{"compound": "YNiCuSi2", "space_group": "I-4m2", "method": "DFT (PBEsol)", "unit cell volume (10 atoms) [Å³]": 148.8}